{"compound": "CdZn4Se2Te3", "space_group": "R3m", "system": "+1% uniaxial strain along [1-100]", "method": "HSE06", "remark": "without LO-TO splitting", "top zone-centre optical mode [1/cm]": 222}
{"compound": "P31c Ge3N4(10-10) on Fm-3m SrCl2(110)", "method": "r2SCAN+rVV10 with HSE06 band edges", "VBO (Ge3N4 − SrCl2) [eV]": 1.58, "CBO (Ge3N4 − SrCl2) [eV]": -1.24}
{"compound": "HfO2", "system": "vanadium interstitial migration, polar orthorhombic, 2+ charge state, unpaired electrons: 3", "method": "RPA+ on r2SCAN's orbitals", "remark": "r2SCAN's barrier changed by +0.32 eV from the smaller supercell to the larger, so it may not be converged in the cell's size; this method missed its lab check", "barrier height for migration in the [0 0 1] direction [eV]": 2.94}
{"compound": "Rh2O3(II)-type In2O3", "method": "r²SCAN", "distance to the convex hull [meV per atom]": 39, "E_coh [eV/atom]": 4.48, "volumetric mass density [g/cm^3]": 7.47, "lab value": "In2O3 (Ia-3): cohesive energy = 4.49 eV per atom; In2O3 (cubic bixbyite, Ia-3): density = 7.17 g/cm³ (298 K)"}
{"compound": "monoclinic C10H16N2O3S4", "space_group": "C2/c, No. 15", "method": "r2SCAN+rVV10", "electric field gradient (EFG) V_zz at nitrogen nuclei [×10²¹ V/m²]": -9.51, "η_Q(N)": 0.85, "unsigned quadrupole coupling constant (QCC) of N [MHz]": 4.70, "position of the highest-frequency peak in the nitrogen NQR spectrum [MHz]": 4.53}
{"compound": "tetragonal Zr4FePt", "space_group": "P4/mcc, No. 124", "method": "r²SCAN", "d ln M/d ln V": 2.47, "B [GPa]": 116}
{"compound": "monoclinic Ag2CdSnSe2S2", "space_group": "C2, No. 5", "method": "r²SCAN", "root mean square displacement (RMSD) of cadmium atoms along a single axis at 0 K [pm]": 5.0, "root mean square displacement (RMSD) of cadmium atoms along a single axis at room temperature [pm]": 16.0, "root mean square displacement (RMSD) of tin atoms along a single axis at 0 K [pm]": 4.1, "root mean square displacement (RMSD) of tin atoms along a single axis at room temperature [pm]": 12.3}
{"compound": "Sr5Ca2Zn2", "space_group": "Cmce", "method": "r²SCAN", "distance to the convex hull [meV per atom]": 74, "E_coh [eV/atom]": 1.82, "volumetric mass density [g/cm^3]": 2.84}
{"compound": "amorphous indium tin oxide (In0.84Sn0.16O1.58)", "method": "r2SCAN+rVV10", "remark": "a learned potential made the glass", "harmonic heat capacity at 100 K [J/g·K]": 0.163, "harmonic heat capacity at 150 K [J/g·K]": 0.237, "harmonic heat capacity at 200 K [J/g·K]": 0.293, "harmonic heat capacity at 250 K [J/g·K]": 0.333, "harmonic heat capacity at room temperature [J/g·K]": 0.362, "harmonic heat capacity at 400 K [J/g·K]": 0.397}
{"compound": "hexagonal InNbS2", "space_group": "P-6m2, No. 187", "method": "r2SCAN+rVV10", "volumetric mass density [g/cm^3]": 5.72, "energy relative to competing phases [meV per atom]": 31, "E_coh [eV/atom]": 4.92, "DOS at the Fermi level [per eV per atom]": 0.31}
{"compound": "hexagonal BaGeTeO6", "space_group": "P-6c2, No. 188", "system": "oxygen vacancy defect (Vac_{O}), at the chemical potential limit most favorable to the defect", "method": "r2SCAN with HSE06 band edges", "remark": "further charges may be stable", "defect formation energy of the +2 charge state for E_F at the valence band edge [eV]": -2.98, "defect formation energy of the +1 charge state for E_F at the valence band edge [eV]": -0.82, "defect formation energy of the 0 charge state for E_F at the valence band edge [eV]": 1.51}
{"compound": "trigonal PtRu2O6", "space_group": "P-3m1, No. 164", "method": "r²SCAN", "√⟨u_c²⟩ of Pt at 298 K [Å]": 0.054, "root mean square atomic displacement (Pt, ⊥ c, 298 K) [Å]": 0.046, "√⟨u_c²⟩ of Ru at 298 K [Å]": 0.056, "root mean square atomic displacement (Ru, ⊥ c, 298 K) [Å]": 0.048, "√⟨u_c²⟩ of O at 298 K [Å]": 0.073, "root mean square atomic displacement (O, ⊥ c, 298 K) [Å]": 0.065}
{"compound": "ZrRuZnIn", "space_group": "F-43m", "method": "PBEsol", "DOS within ~0.2 eV of E_F [states/eV per atom]": 0.831, "avg. Fermi velocity v_F [10⁵ m/s]": 3.156, "arithmetic mean of the Voigt and Reuss shear moduli [GPa]": 31.15, "polycrystalline Young's modulus (Hill) [GPa]": 87.36, "C11 [GPa]": 163.4, "C12 [GPa]": 141.5}
{"compound": "tetragonal ZrOS", "space_group": "P4/nmm", "system": "at 300 K", "method": "r²SCAN", "lattice thermal conductivity along the a axis [W m-1 K-1]": 19, "κ_lat (b axis) [W m-1 K-1]": 19, "lattice thermal conductivity κ_l in the c direction [W m-1 K-1]": 10}
{"compound": "KPbSCl", "space_group": "R3m", "method": "r2SCAN+rVV10", "distance to the convex hull [meV per atom]": 76, "E_coh [eV/atom]": 3.51, "volumetric mass density [g/cm^3]": 4.53, "formation energy with SOC [eV/atom]": -1.344}
{"compound": "tetragonal CrFe2AlC", "space_group": "P4/mmm, No. 123", "method": "r²SCAN", "carbon 2p occupation number per atom": 3.4, "normalized first moment of the occupied C 2p projected density of states about E_F [eV]": -5.41}